DFT results

crystal & space group & case & method & atomic volume [A^3/atom] \\
\hline
lanthanum cobalt bismuth antimonide La$_4$CoBiSb & #38 & +3% uniaxial deformation along [100] & DFT-PBEsol & 29 \\